## monoclinic vanadium monoxide in C2/m, monoclinic
r2SCAN+U results
unit-cell volume (Z = 6): 120.1 Å³